DFT results

When a dilute Cu solute in wurtzite-stannite Ag2HgSnSe4 is calculated with r2SCAN+rVV10 (remark: it replaces Ag; with a chemical potential of -0.17 eV for the replaced atom), the solution enthalpy referenced to the pure solute element is -0.30 eV.
We ran r2SCAN on a dilute Nb solute in ThCr2Si2-type SrCo2Si2 (space group I4/mmm) (remark: it replaces Co; with a chemical potential of -0.22 eV for the replaced atom) and found that its solution enthalpy referenced to the pure solute element is 1.11 eV.
When a dilute Pt solute in Ti7TaN8 (space group Fm-3m) is calculated with r2SCAN (remark: it replaces N; with a chemical potential of -2.33 eV for the replaced atom), the solution enthalpy referenced to the pure solute element is 3.94 eV.
When a dilute Sn solute in hcp Hf (space group P63/mmc) is calculated with r2SCAN (remark: it replaces Hf), the solution enthalpy referenced to the pure solute element is -0.82 eV, the dissolution energy at saturation is 0.34 eV and the solute-induced volume change is -2.4 Å³ per solute atom.
When a dilute W solute in rock salt TiC (space group Fm-3m) is calculated with r2SCAN (remark: it replaces Ti; with a chemical potential of -1.96 eV for the replaced atom), the solution enthalpy referenced to the pure solute element is -0.94 eV.